Simulation summary

compound  space group  functional  result
monoclinic ZrPtS2Se2  Pm  rev-vdW-DF2  unit cell volume (Z = 1) 130.8 Å³
monoclinic Zr3I5Cl  P21/m  r²SCAN+rVV10  cell volume V (18 atoms) 554.4 Å³